r2SCAN + spin-orbit coupling predicts that holes in dehydroxylated pyrophyllite (Al2Si4O11) in P-1 (remark: The holes are so heavy that they may hop rather than move in bands, which the calculation assumes) has a Seebeck coefficient at 600 K and a carrier concentration of 1e+18 cm⁻³ of 742 uV/K, a Seebeck coefficient at 600 K and a carrier concentration of 1e+19 cm⁻³ of 544 uV/K, a Seebeck coefficient at 600 K and a carrier concentration of 1e+20 cm⁻³ of 345 uV/K and a Seebeck coefficient at 600 K and a carrier concentration of 1e+21 cm⁻³ of 143 uV/K.